Calculated properties

* Ra4AsP3H4 in R3m: PET-MAD-S 1.6 (machine-learned potential) volume of the unit cell (hexagonal axes, Z = 3) 958.8 Å³